| Crystal | Symmetry | Method | Result |
|---|---|---|---|
| monoclinic C$_5$H$_7$FO$_4$ | P2$_1$/c, No. 14 | r2SCAN+rVV10 | nearest neighbours (C–H) 1.09 Å; nearest neighbours (C–O) 1.21 Å; nearest neighbours (C–F) 1.38 Å |
| orthorhombic Ti$_2$Sb | Pnma, No. 62 | r2SCAN | nearest neighbours (Ti–Sb) 2.72 Å |
| monoclinic potassium hexachloromolybdate(III) (K$_3$MoCl$_6$) | P2$_1$/c, No. 14 | r2SCAN+U+rVV10 | nearest neighbours (Mo–Cl) 2.45 Å; nearest neighbours (K–Cl) 2.97 Å |
| cubic Hf$_2$MoIr | Fm$\bar{3}$m, No. 225 | r2SCAN | nearest neighbours (Hf–Ir) 2.83 Å; nearest neighbours (Hf–Mo) 2.83 Å |
| Mg14MnCrO16 | Pmmm | r2SCAN+U | nearest neighbours (Mg–O) 2.01 Å; nearest neighbours (Cr–O) 2.05 Å; nearest neighbours (Mn–O) 2.11 Å |
| monoclinic Rb(H$_2$SO$_4$)(HSO$_4$) | P2$_1$/c, No. 14 | r2SCAN | nearest neighbours (H–O) 1.00 Å; nearest neighbours (S–O) 1.43 Å; nearest neighbours (Rb–O) 2.93 Å |
| Cs2RbTlI4 | P2/m | r2SCAN+rVV10 | nearest neighbours (Tl–I) 3.55 Å; nearest neighbours (Rb–I) 3.62 Å; nearest neighbours (Cs–I) 3.77 Å |
| cubic Cu$_6$ScO$_8$ | Fm$\bar{3}$m, No. 225 | r2SCAN | nearest neighbours (Cu–O) 1.90 Å; nearest neighbours (Sc–O) 2.22 Å |